DFT results

Crystal & Symmetry & System & Functional & Remark & Result & expt. \\
\hline
Fm-3m ThO2(111) on I4/mmm Ba2ZnN2(001), fit 2 & - & - & r²SCAN+rVV10 & - & ideal work of separation (W_sep) 0.551 J/m2; minimum interfacial distance 2.76 Å; interface dipole barrier -0.109 eV & - \\
trigonal SrMgZnSb₂ & P3m1, No. 156 & gap: G0W0, wavelength: 365, period: 100, width: 30, height: 150 & Meep, on r²SCAN with the gap of G0W0@r²SCAN & - & extinction ratio of the wire grid at 365 nm 44.5 dB; wire-grid transmission for the passed polarisation at 365 nm 55 % & - \\
tetragonal distrontium stannate & P4₂/ncm, No. 138 & W_Sn, 1 out of 4 & GGA-PBEsol & doubtful: the moment doesn't fit the electron count, so bands are partly filled on this k-mesh & total magnetization of the cell 1.875 μ_B; maximum local spin moment 0.864 μ_B & - \\
tetragonal YTaGe & P4/nmm, No. 129 & - & vdW-DF-cx & - & mean atomic volume 20.6 Å³/atom & - \\
tetragonal gallium(III) arsenate & I-4, No. 82 & - & SevenNet-0 (machine-learned potential) & - & lowest ω_opt(Γ) (< 0 if imaginary) 131.4 1/cm & - \\
tetragonal Ca₂IrPt₃Al₄ & P-4m2, No. 115 & - & r²SCAN & - & calcium electric field gradient (Vzz) 0.76 ×10²¹ V/m²; asymmetry parameter of the electric field gradient at Ca 0.57; Ca quadrupolar coupling magnitude 0.748 MHz; highest zero-field quadrupole resonance frequency of the Ca nuclei 0.155 MHz & - \\
tetragonal LaOsSi₃ & I4mm, No. 107 & - & r²SCAN & - & g(EF) 0.37 per eV per atom & - \\
monoclinic NpICl₃ & P2₁/m, No. 11 & - & r²SCAN+rVV10 & - & electron DOS effective mass 10 m_0; effective density of states in the conduction band at 300 K 8.4e+20 cm⁻³; ΔE to next CB (same spin) 0.05 eV; mh* 3.3 m_0; hole DOS mass mdh 3.3 m_0; hole effective density of states (Nv) at 300 K 1.5e+20 cm⁻³ & - \\
orthorhombic Fr₂Rh₃S₄ & Fmmm, No. 69 & - & HSE & - & calculated minimum direct band gap 1.94 eV & - \\
rhombohedral Mg₂Zn₃SSe₄ & R3m, No. 160 & (10-10)-plane biaxial strain: +1.6%, cell clamped out of plane & r²SCAN & - & lowest ω_opt(Γ) (< 0 if imaginary) 38.23 1/cm & - \\
rhombohedral CoNi₃ & R-3m, No. 166 & - & r²SCAN & metallic, and in good metals electrons carry most of the heat & B/G 2.06; longitudinal acoustic velocity 6.30 km/s; transverse sound velocity 3.42 km/s; mean acoustic wave velocity 3.82 km/s; characteristic Debye temperature Θ 518 K; minimum lattice thermal conductivity 1.5 W/mK & - \\
Ba5P2O2 & Ima2 & - & r²SCAN+SOC & - & S (undoped, τ ∝ 1/DOS, 900 K) -796 μV K⁻¹ & - \\
α-aluminium trifluoride & - & - & r²SCAN & - & mean Al Bader volume 3.0 Å³; mean F Bader volume 13.3 Å³ & - \\
α-Ga2O3 & R-3c & - & GW (G0W0@r²SCAN) & - & calculated band gap Eg 5.24 eV & band gap 5.1 eV (α, corundum) \\
Sr2PdAu3Ge4 & P-4m2 & - & r²SCAN & - & mean Bader charge on strontium atoms 1.44 e; mean Bader charge on palladium atoms -0.53 e; mean Bader charge on gold atoms -0.91 e; mean Bader charge on germanium atoms 0.09 e & - \\
Ba2CaMgAl2F14 & C2/c & (001) surface, ending in F over F and BaAlF, from the bulk band edges & HSE & - & valence band maximum below the vacuum level 10.17 eV & - \\